Calculated properties

We ran r2SCAN+rVV10 with HSE06 band edges on a Si vacancy defect in AgGaSiSe4 [I-4] (remark: further charges may be stable) and found that its transition level above valence band (+2/+1) is 0.76 eV, its transition level below conduction band (+2/+1) is 1.88 eV, its transition level above valence band (+1/0) is 0.79 eV, its transition level below conduction band (+1/0) is 1.85 eV, its transition level above valence band (0/-1) is 1.21 eV and its transition level below conduction band (0/-1) is 1.43 eV.
We ran r2SCAN with HSE06 band edges on Sr on Ag's site in chalcopyrite AgGaSe2 [I-42d] (remark: further charges may be stable) and found that its transition level above valence band (+1/0) is 1.39 eV and its transition level below conduction band (+1/0) is 0.01 eV.